1. CaSb2F12 (P-1, No. 2): r2SCAN+rVV10 vibrational entropy S_vib at T = 50 K 57 J/(mol K), vibrational entropy S_vib at T = 100 K 138 J/(mol K), vibrational entropy S_vib at T = 200 K 282 J/(mol K), vibrational entropy S_vib at T = 298 K 393 J/(mol K), vibrational entropy S_vib at T = 600 K 624 J/(mol K), vibrational entropy S_vib at T = 1000 K 808 J/(mol K)
2. pyrite-type NiSe2 (Pa-3): r2SCAN vibrational entropy S_vib at T = 50 K 7.5 J/(mol K), vibrational entropy S_vib at T = 100 K 31.5 J/(mol K), vibrational entropy S_vib at T = 200 K 72.0 J/(mol K), vibrational entropy S_vib at T = 298 K 99.6 J/(mol K), vibrational entropy S_vib at T = 600 K 150.3 J/(mol K), vibrational entropy S_vib at T = 1000 K 188.4 J/(mol K) [experiment: standard entropy 24.74 cal/(mol K) (298 K)]
3. InSbSe2 (R-3m, No. 166): r2SCAN+rVV10 vibrational entropy S_vib at T = 50 K 38.0 J/(mol K), vibrational entropy S_vib at T = 100 K 90.4 J/(mol K), vibrational entropy S_vib at T = 200 K 154.4 J/(mol K), vibrational entropy S_vib at T = 298 K 193.2 J/(mol K), vibrational entropy S_vib at T = 600 K 262.4 J/(mol K), vibrational entropy S_vib at T = 1000 K 313.2 J/(mol K)
4. Ca6N2Te3 (R-3c, No. 167): r2SCAN+rVV10 vibrational entropy S_vib at T = 50 K 36 J/(mol K), vibrational entropy S_vib at T = 100 K 118 J/(mol K), vibrational entropy S_vib at T = 200 K 253 J/(mol K), vibrational entropy S_vib at T = 298 K 349 J/(mol K), vibrational entropy S_vib at T = 600 K 531 J/(mol K), vibrational entropy S_vib at T = 1000 K 669 J/(mol K)